Calculations on trigonal HfSiC$_2$ (P3m1) with MACE-MPA-0 (machine-learned potential) (remark: doubtful: it relaxed to a cell whose proportions differ from the given one's by over 8%) yield a bulk modulus of 162 GPa.
With r2SCAN, we obtain for tetragonal Li$_2$PtSi$_2$ (I4$_1$/amd) a density of 6.09 g/cm³, an energy above competing phases of 56 meV/atom, a cohesive energy of 4.18 eV/atom and a states at Fermi level of 0.28 per eV per atom.
With r2SCAN+U, we obtain for monoclinic Li$_3$Ni$_3$MnO$_8$ (C2/m) a density of 4.67 g/cm³ and an energy above competing phases of 45 meV/atom.
With PBEsol, we obtain for monoclinic InGa$_3$P$_2$As$_2$ (Pm) a transverse speed of sound in a polycrystal of 2.890 km/s and an elastic Debye temperature of 338.2 K.
With r2SCAN+rVV10, we obtain for trigonal CaPbSb$_2$I$_4$ (P3m1) a mean electron effective mass of 0.17 electron masses.
Calculations on trigonal HfNbCN (P3m1) with PBEsol yield a density of states within about 0.2 eV of the Fermi level of 0.177 states/eV per atom, a mean Fermi velocity of 4.819 10⁵ m/s, a shear modulus (Hill average) of 164.9 GPa, a Young's modulus (Hill average) of 415.9 GPa, an elastic constant C11 of 550.6 GPa and an elastic constant C12 of 171.8 GPa.
With r2SCAN, we obtain for tetragonal TaCo$_2$Os (P4/mmm) a density of 15.33 g/cm³, a cohesive energy of 6.51 eV/atom and a states at Fermi level of 0.49 per eV per atom.
Calculations on orthorhombic Mo$_2$CoB$_2$ (Immm) with r2SCAN yield a bulk modulus of 327 GPa.
With r2SCAN0, we obtain for InScF6 (R-3) a calculated least direct gap of 9.81 eV, a density of 3.55 g/cm³ and an energy above competing phases of 1 meV/atom.
Calculations on rhombohedral NaLiOs$_2$O$_6$ (R32) with r2SCAN yield a density of 7.35 g/cm³, an energy above competing phases of 59 meV/atom and a cohesive energy of 5.02 eV/atom.
With PBE, we obtain for orthorhombic Cs$_2$GeO$_3$ (Cmc2$_1$) a formation energy of -1.7 eV per atom.
Calculations on KHf2S4 (P2/m) with r2SCAN+rVV10 yield a formation energy of -1.8 eV per atom.